r2SCAN meta-GGA gives monoclinic tin(IV) selenite (space group P21/c) a mean atoms-in-molecules (AIM) charge on Sn of 2.67 e, a mean atoms-in-molecules (AIM) charge on Se of 2.16 e and a mean atoms-in-molecules (AIM) charge on O of -1.17 e. r2SCAN meta-GGA predicts that trigonal Cs3AgCd2F9 (space group P-3m1) has a mean atoms-in-molecules (AIM) charge on Cs of 0.92 e, a mean atoms-in-molecules (AIM) charge on Ag of 1.21 e, a mean atoms-in-molecules (AIM) charge on Cd of 1.50 e and a mean atoms-in-molecules (AIM) charge on F of -0.77 e. r2SCAN meta-GGA predicts that monoclinic Sc2CrMn3 (space group C2) has a mean atoms-in-molecules (AIM) charge on Sc of 1.42 e, a mean atoms-in-molecules (AIM) charge on Cr of -0.53 e and a mean atoms-in-molecules (AIM) charge on Mn of -0.77 e. r2SCAN meta-GGA gives monoclinic V4CrFe (space group C2/m) a mean atoms-in-molecules (AIM) charge on V of 0.37 e, a mean atoms-in-molecules (AIM) charge on Cr of -0.44 e and a mean atoms-in-molecules (AIM) charge on Fe of -1.04 e. r2SCAN meta-GGA gives CoPaON (space group P4/mmm) a mean atoms-in-molecules (AIM) charge on Co of 0.77 e, a mean atoms-in-molecules (AIM) charge on Pa of 2.26 e, a mean atoms-in-molecules (AIM) charge on O of -1.31 e and a mean atoms-in-molecules (AIM) charge on N of -1.72 e. r2SCAN meta-GGA predicts that Ni2Ge3 (space group Pnma) has a mean atoms-in-molecules (AIM) charge on Ni of -0.24 e and a mean atoms-in-molecules (AIM) charge on Ge of 0.16 e. r2SCAN meta-GGA predicts that tetragonal tantalum disilicide (space group I4/mmm) has a mean atoms-in-molecules (AIM) charge on Ta of 0.95 e and a mean atoms-in-molecules (AIM) charge on Si of -0.47 e. r2SCAN meta-GGA gives Sc4RhIr2 (space group R-3m) a mean atoms-in-molecules (AIM) charge on Sc of 1.54 e, a mean atoms-in-molecules (AIM) charge on Rh of -1.30 e and a mean atoms-in-molecules (AIM) charge on Ir of -2.43 e. r2SCAN meta-GGA gives Sc12Fe6In (space group Im-3) a mean atoms-in-molecules (AIM) charge on Sc of 1.20 e, a mean atoms-in-molecules (AIM) charge on Fe of -1.91 e and a mean atoms-in-molecules (AIM) charge on In of -2.70 e. r2SCAN meta-GGA gives Ga3AlN4 (space group Pm) a mean atoms-in-molecules (AIM) charge on Ga of 1.65 e, a mean atoms-in-molecules (AIM) charge on Al of 2.48 e and a mean atoms-in-molecules (AIM) charge on N of -1.86 e. r2SCAN meta-GGA predicts that orthorhombic Hf2AuN (space group Cmcm) has a mean atoms-in-molecules (AIM) charge on Hf of 1.68 e, a mean atoms-in-molecules (AIM) charge on Au of -1.33 e and a mean atoms-in-molecules (AIM) charge on N of -2.02 e. r2SCAN+rVV10 predicts that rhombohedral CsLiBa2I6 (space group R3) has a mean atoms-in-molecules (AIM) charge on Cs of 0.82 e, a mean atoms-in-molecules (AIM) charge on Li of 0.92 e, a mean atoms-in-molecules (AIM) charge on Ba of 1.51 e and a mean atoms-in-molecules (AIM) charge on I of -0.79 e. r2SCAN meta-GGA predicts that triclinic Bi7Nb3O18 (space group P1) has a mean atoms-in-molecules (AIM) charge on Bi of 1.97 e, a mean atoms-in-molecules (AIM) charge on Nb of 2.87 e and a mean atoms-in-molecules (AIM) charge on O of -1.25 e. r2SCAN meta-GGA gives monoclinic Ba3RhIn (space group C2/m) a mean atoms-in-molecules (AIM) charge on Ba of 1.01 e, a mean atoms-in-molecules (AIM) charge on Rh of -1.63 e and a mean atoms-in-molecules (AIM) charge on In of -1.41 e. r2SCAN meta-GGA gives NiIr2Se4 (space group Fd-3m) a mean atoms-in-molecules (AIM) charge on Ni of 0.35 e, a mean atoms-in-molecules (AIM) charge on Ir of 0.24 e and a mean atoms-in-molecules (AIM) charge on Se of -0.21 e. r2SCAN meta-GGA predicts that hexagonal Y3PtIn5 (space group P-62m) has a mean atoms-in-molecules (AIM) charge on Y of 1.61 e, a mean atoms-in-molecules (AIM) charge on Pt of -1.73 e and a mean atoms-in-molecules (AIM) charge on In of -0.62 e. r2SCAN meta-GGA predicts that tetragonal Ta4FeRu3 (space group I4/mmm) has a mean atoms-in-molecules (AIM) charge on Ta of 1.09 e, a mean atoms-in-molecules (AIM) charge on Fe of -0.45 e and a mean atoms-in-molecules (AIM) charge on Ru of -1.31 e. r2SCAN meta-GGA gives tetragonal Hf2RuZn (space group P4/mmm) a mean atoms-in-molecules (AIM) charge on Hf of 1.43 e, a mean atoms-in-molecules (AIM) charge on Ru of -1.93 e and a mean atoms-in-molecules (AIM) charge on Zn of -0.94 e. r2SCAN meta-GGA predicts that Ti2In2C (space group R-3m) has a mean atoms-in-molecules (AIM) charge on Ti of 1.48 e, a mean atoms-in-molecules (AIM) charge on In of -0.40 e and a mean atoms-in-molecules (AIM) charge on C of -2.15 e. r2SCAN meta-GGA predicts that cubic IrPdAl2 (space group Fm-3m) has a mean atoms-in-molecules (AIM) charge on Ir of -2.91 e, a mean atoms-in-molecules (AIM) charge on Pd of -1.33 e and a mean atoms-in-molecules (AIM) charge on Al of 2.12 e. r2SCAN meta-GGA predicts that orthorhombic SrCu5In2 (space group Immm) has a mean atoms-in-molecules (AIM) charge on Sr of 1.36 e, a mean atoms-in-molecules (AIM) charge on Cu of -0.30 e and a mean atoms-in-molecules (AIM) charge on In of 0.08 e. r2SCAN meta-GGA gives orthorhombic TiIr2Ga2 (space group Pmmn) a mean atoms-in-molecules (AIM) charge on Ti of 1.57 e, a mean atoms-in-molecules (AIM) charge on Ir of -1.34 e and a mean atoms-in-molecules (AIM) charge on Ga of 0.56 e. r2SCAN meta-GGA gives rhombohedral FeNiCu2 (space group R3m) a mean atoms-in-molecules (AIM) charge on Fe of 0.21 e, a mean atoms-in-molecules (AIM) charge on Ni of -0.14 e and a mean atoms-in-molecules (AIM) charge on Cu of -0.04 e. r2SCAN+rVV10 predicts that tetragonal Fr4BiSbCl12 (space group P4/mmm) has a mean atoms-in-molecules (AIM) charge on Fr of 0.89 e, a mean atoms-in-molecules (AIM) charge on Bi of 1.71 e, a mean atoms-in-molecules (AIM) charge on Sb of 2.32 e and a mean atoms-in-molecules (AIM) charge on Cl of -0.63 e. r2SCAN+rVV10 gives tetragonal Rb2SrI2Cl2 (space group I4/mmm) a mean atoms-in-molecules (AIM) charge on Rb of 0.87 e, a mean atoms-in-molecules (AIM) charge on Sr of 1.57 e, a mean atoms-in-molecules (AIM) charge on I of -0.81 e and a mean atoms-in-molecules (AIM) charge on Cl of -0.84 e. r2SCAN meta-GGA predicts that monoclinic Ca8Mg2Rh (space group C2/m) has a mean atoms-in-molecules (AIM) charge on Ca of 1.10 e, a mean atoms-in-molecules (AIM) charge on Mg of -2.58 e and a mean atoms-in-molecules (AIM) charge on Rh of -3.63 e. r2SCAN meta-GGA predicts that tetragonal ZnGaAl2 (space group P4/mmm) has a mean atoms-in-molecules (AIM) charge on Zn of -0.56 e, a mean atoms-in-molecules (AIM) charge on Ga of -0.54 e and a mean atoms-in-molecules (AIM) charge on Al of 0.55 e. r2SCAN+rVV10 gives rhombohedral Rb2Ag2HgCl6 (space group R-3m) a mean atoms-in-molecules (AIM) charge on Rb of 0.90 e, a mean atoms-in-molecules (AIM) charge on Ag of 0.52 e, a mean atoms-in-molecules (AIM) charge on Hg of 0.95 e and a mean atoms-in-molecules (AIM) charge on Cl of -0.63 e. r2SCAN+rVV10 gives monoclinic In5Se6 (space group C2/m) a mean atoms-in-molecules (AIM) charge on In of 1.03 e and a mean atoms-in-molecules (AIM) charge on Se of -0.86 e. r2SCAN meta-GGA gives monoclinic NaRaScSi2O7 (space group P21/m) a mean atoms-in-molecules (AIM) charge on Na of 0.90 e, a mean atoms-in-molecules (AIM) charge on Ra of 1.66 e, a mean atoms-in-molecules (AIM) charge on Sc of 2.18 e, a mean atoms-in-molecules (AIM) charge on Si of 3.31 e and a mean atoms-in-molecules (AIM) charge on O of -1.62 e. r2SCAN meta-GGA predicts that orthorhombic Th2PuP3 (space group Immm) has a mean atoms-in-molecules (AIM) charge on Th of 1.95 e, a mean atoms-in-molecules (AIM) charge on Pu of 1.49 e and a mean atoms-in-molecules (AIM) charge on P of -1.79 e. r2SCAN meta-GGA gives trigonal CaMg2FeH8 (space group P-3m1) a mean atoms-in-molecules (AIM) charge on Ca of 1.54 e, a mean atoms-in-molecules (AIM) charge on Mg of 1.68 e, a mean atoms-in-molecules (AIM) charge on Fe of 0.09 e and a mean atoms-in-molecules (AIM) charge on H of -0.62 e.